Computed values

| Formula | Symmetry | Theory | Electrons' conductivity mass on HSE06's bands [mₑ] |
|---|---|---|---|
| Ag2S3 | Fdd2 | a thermal average over PBEsol's bands (fitted to HSE06's, with spin-orbit coupling) | 0.716 |
| AgAlO2 | P63/mmc | a thermal average over PBEsol's bands (fitted to HSE06's) | 0.532 |
| BaZn2O3 | Immm, No. 71 | a thermal average over PBEsol's bands (fitted to HSE06's) | 0.335 |